Simulation summary

Within N12, ZrGeO4 [Cmmm] is found to have a unit cell volume of 131.2 Å³, a number of atoms in the cell of 12 and a volume per atom of 10.94 Å³. Within r2SCAN meta-GGA, OsTcVGe [F-43m, No. 216] is found to have a volume of the unit cell (Z = 4) of 217.8 Å³. GaHg2CuSe4 [I-42m, No. 121] was studied in GAM, where its conventional cell volume equals 453.0 Å³ and its number of atoms in the cell equals 16. InZnIrZr [F-43m, No. 216] was studied in HSE06 hybrid DFT, where its conventional cell volume (Z = 4) equals 276.5 Å³. Within PET-OMAD-S (machine-learned potential), Hf2WSiC4 [P3m1] is found to have a cell volume V of 108.3 Å³ and a number of atoms in the cell of 8. Within r2SCAN meta-GGA, PtReNb2B5 [P-3m1, No. 164] is found to have a volume of the conventional unit cell (Z = 2) of 184.1 Å³. NaTaB2O6 [R-3, No. 148] was studied in HSE06 hybrid DFT, where its conventional cell volume (hexagonal axes) equals 335.4 Å³ and its number of formula units Z equals 3. SiSn [P3m1, No. 156] was studied in DFT-LDA, where its volume of the unit cell equals 258.6 Å³ and its number of atoms in the cell equals 10.